Computed values

Compound, Symmetry, Theory, Remark, Curie temperature TC [K], MFA critical temperature Tc [K], Paramagnetic Curie temperature θp [K], Bandwidth of the spin-wave dispersion [meV]
Ag2Zn2F7, "Fd-3m, cubic", DFT-r2SCAN, -, 123, 183, 183, 260
Ti6Mo2Zn, C2/m, DFT-r2SCAN, -, 299, 461, 461, 358
Na4AlV3O8, C2/m, r2SCAN+U, "Some of its fitted couplings may be false, so none of these values can be relied on", 47, 117, -39, 54
CrCoIr2, Cmcm, DFT-r2SCAN, -, 1360, 1640, -832, 556